Computed values

Crystal	Space group	Method	Energy of a vacancy of Te in a face [eV]
AlGeTe	P-3m1, No. 164	r2SCAN+rVV10	3.21